DFT results

Formula  Space group  Method  Conventional cell volume (hexagonal axes) [Å³]  Number of atoms in the cell
La2Y2Zn3Ga  R3m, no. 160  hybrid DFT (HSE06)  604.4  24